DFT results

Within r2SCAN, HfTiPd4 (No. 65) is found to have an average distance between Hf and its 14 nearest neighbours of 2.936 Å.